First-principles data

| compound | symmetry | method | result |
|---|---|---|---|
| EuNi2PH | Cmcm, #63 | r²SCAN | ΔE_hull 0.0 meV atom⁻¹; atomisation energy per atom 4.20 eV atom⁻¹; D(EF) 0.56 per eV per atom; unrenormalized Sommerfeld coefficient γ0 6.60 mJ/(mol K²); D_calc 7.87 g/cm^3 |
| LaRh2B | P6222, #180 | r²SCAN | ΔE_hull 81 meV atom⁻¹; atomisation energy per atom 5.94 eV atom⁻¹; D(EF) 0.44 per eV per atom; unrenormalized Sommerfeld coefficient γ0 4.16 mJ/(mol K²); D_calc 8.89 g/cm^3 |
| LaPd3As2 | C2/m, #12 | r²SCAN | ΔE_hull 0.0 meV atom⁻¹; atomisation energy per atom 4.59 eV atom⁻¹; D(EF) 0.41 per eV per atom; unrenormalized Sommerfeld coefficient γ0 5.82 mJ/(mol K²); D_calc 9.02 g/cm^3 |
| Y5Si2Te | I4/mcm, #140 | r²SCAN | ΔE_hull 67 meV atom⁻¹; atomisation energy per atom 4.89 eV atom⁻¹; D(EF) 0.64 per eV per atom; unrenormalized Sommerfeld coefficient γ0 12.00 mJ/(mol K²); D_calc 5.06 g/cm^3; SOC-corrected formation energy -0.864 eV atom⁻¹ |
| AcMg6In2 | P4/mmm, #123 | r²SCAN | ΔE_hull 18 meV atom⁻¹; atomisation energy per atom 2.31 eV atom⁻¹; D(EF) 0.34 per eV per atom; unrenormalized Sommerfeld coefficient γ0 7.11 mJ/(mol K²); D_calc 4.33 g/cm^3; SOC-corrected formation energy -0.243 eV atom⁻¹ |
| ScMg2Pt | Cmcm | r²SCAN | ΔE_hull 19 meV atom⁻¹; atomisation energy per atom 3.98 eV atom⁻¹; D(EF) 0.50 per eV per atom; unrenormalized Sommerfeld coefficient γ0 4.72 mJ/(mol K²); D_calc 6.00 g/cm^3; SOC-corrected formation energy -0.685 eV atom⁻¹ |
| BaTiSe3 | P63/mmc | r2SCAN+rVV10 | ΔE_hull 5 meV atom⁻¹; atomisation energy per atom 4.82 eV atom⁻¹; D(EF) 0.22 per eV per atom; unrenormalized Sommerfeld coefficient γ0 2.65 mJ/(mol K²); D_calc 5.46 g/cm^3 |
| Y4Zn5Ge6 | Cmc21, #36 | r²SCAN | ΔE_hull 0.0 meV atom⁻¹; atomisation energy per atom 3.78 eV atom⁻¹; D(EF) 0.08 per eV per atom; unrenormalized Sommerfeld coefficient γ0 2.9 mJ/(mol K²); D_calc 6.23 g/cm^3 |